compound, space group, functional, volume per atom [Å³ per atom]
Be(SCN)2, P-4m2, r2SCAN+rVV10, 15.0